Crystal & Space group & Case & Theory & Result \\
\hline
La$_{2}$Au$_{3}$Zn$_{4}$In & P$\bar{4}$m2 & - & r2SCAN & formation energy -0.59 eV per atom \\
ZrNb3C4 & R-3m & (0001) surface, ending in half a plane of Nb over C, Nb, C and Zr & r2SCAN & outer atoms move out from slab middle (Nb) -0.29 Å \\
PSeS$_{3}$ & P2$_{1}$/c & - & r2SCAN+rVV10 & hole mass (at 2° from a) 1.1 m_e; hole mass (at 2° from the normal to the ab plane) 2.6 m_e; hole mass (along b) 2.9 m_e \\
LuMnSn$_{2}$ & C2/m & - & r2SCAN & shear modulus 15 GPa; Young's modulus 43 GPa \\